Computed values

formula  space group  theory  formation energy relative to the convex hull [meV atom⁻¹]  cohesive energy per atom [eV/atom]  ρ [g/cm^3]  formation energy per atom including spin-orbit coupling [eV/atom]
HgLiSCl  #160  r²SCAN+rVV10  110  2.76  4.80  -1.080